compound & space group & functional & result \\
\hline
InVO(PO$_{4}$) & P-1, triclinic & r2SCAN+U & conventional cell volume 186.4 Å³; number of atoms in the cell 16 \\
Ca$_{3}$FeCu$_{2}$O$_{6}$ & C2/m, monoclinic & hybrid DFT (HSE06) & conventional cell volume 285.7 Å³; number of formula units Z 2 \\
MnFePdNi$_{5}$ & P4/mmm, tetragonal & DFT (PBE) & conventional cell volume (8 atoms) 95.16 Å³; volume per atom 11.89 Å³ \\
GaAlNSb & P3m1, trigonal & DFT (PBE) & conventional cell volume (4 atoms) 75.40 Å³; volume per atom 18.85 Å³ \\
CuSe & P63mc & DFT (r2SCAN) & conventional cell volume (Z = 2) 80.40 Å³; volume per atom 20.10 Å³ \\
Heusler Cu2TiIn & Fm-3m & DFT (r2SCAN) & conventional cell volume 238.1 Å³; number of atoms in the cell 16 \\
Ta$_{2}$Nb$_{2}$CN & P3m1, trigonal & MS1 & conventional cell volume 81.79 Å³; number of formula units Z 1 \\
NaBiO$_{2}$ & C2/c, monoclinic & hybrid DFT (HSE06) & conventional cell volume (Z = 4) 253.4 Å³ \\
Mo2WRh5 & Amm2 & hybrid DFT (HSE06) & conventional cell volume 224.6 Å³; number of atoms in the cell 16; volume per atom 14.04 Å³ \\
InSnO3 & R-3 & DFT (r2SCAN) & conventional cell volume (hexagonal axes, Z = 6) 453.6 Å³ \\
ZrPtZn & P6$_{3}$/mmc, hexagonal & DFT (r2SCAN) & conventional cell volume (Z = 2) 100.1 Å³ \\
GdTi$_{2}$Ni$_{3}$Sn$_{3}$ & P3m1, trigonal & DFT (r2SCAN) & conventional cell volume (Z = 1) 169.7 Å³; volume per atom 18.86 Å³ \\
HfVO4 & C2/m & PET-OMat-S (machine-learned potential) & conventional cell volume 321.5 Å³; number of atoms in the cell 24 \\
W$_{2}$Te$_{3}$O$_{15}$ & P2/c, monoclinic & DFT (r2SCAN) & conventional cell volume (80 atoms) 958.4 Å³ \\
FePd2Pt & Fmmm & DFT (PBEsol) & conventional cell volume 225.8 Å³; number of formula units Z 4 \\
RbAg$_{3}$Cd$_{4}$F$_{12}$ & Im-3, cubic & DFT (r2SCAN) & conventional cell volume (40 atoms) 618.0 Å³ \\
trigonal Te & P3121 & DFT (PBEsol) & conventional cell volume 96.07 Å³; number of atoms in the cell 3 \\
D022 niobium trialuminide & - & optB88-vdW & conventional cell volume (8 atoms) 128.9 Å³ \\
Sr3S2Se & P-3m1 & DFT (PBEsol) & conventional cell volume 165.6 Å³; number of formula units Z 1; volume per atom 27.59 Å³ \\
C$_{18}$H$_{4}$F$_{4}$N$_{4}$Te$_{4}$ & P-1, triclinic & rVV10 & conventional cell volume (Z = 1) 468.5 Å³ \\
Ge2SeTe & Pmn21 & DFT (LDA) & conventional cell volume (8 atoms) 186.8 Å³ \\
Mo$_{2}$TiC$_{3}$ & I4/mmm, tetragonal & DFT (PBEsol) & conventional cell volume (12 atoms) 120.6 Å³ \\
Ti$_{2}$InB & P6$_{3}$/mmc, hexagonal & MACE-MPA-0 (machine-learned potential) & conventional cell volume (8 atoms) 127.7 Å³ \\
PZT 50/50 & Amm2, orthorhombic & DFT (PBEsol) & conventional cell volume 269.4 Å³; number of atoms in the cell 20; volume per atom 13.47 Å³ \\